Within r2SCAN, LaPd3S4 (space group Pm-3n, No. 223) is found to have a pressure coefficient dω/dp of the highest optical phonon of 5.2 cm-1/GPa, a Grüneisen parameter of the highest-frequency mode of 1.64, a minimum of −∂ln ωi/∂ln V over modes with ωi ≥ 50 cm-1 of -0.8 and a bulk modulus B of 108 GPa.
MnCuAuZn (space group F-43m, No. 216) was studied in r2SCAN, where its color coordinate L* equals 80, its a* equals 7, its b* equals 29 and its colour coordinate C* (CIELAB) equals 30.
CrRu2 (space group Cm, No. 8) was studied in r2SCAN, where its average Cr Bader charge equals 0.70 e and its average Ru Bader charge equals -0.35 e.
Within r2SCAN with HSE06 band edges, La replacing Ba (La_Ba) in Ba5V3O12F (space group P63/m, No. 176) (crystallographic site 4f, x/a = 1/3, y/b = 2/3, z/c = 0.0) (remark: further charges may be stable) is found to have an ε(0/1+) − Ev of 4.78 eV.